Calculated properties

r2SCAN+rVV10 predicts that Pd2S (I4_1/a) has a net magnetic moment of 0.00 μB per atom. r²SCAN predicts that MoMnPt2 (P4/mmm) has a net magnetic moment of 0.00 μB per atom.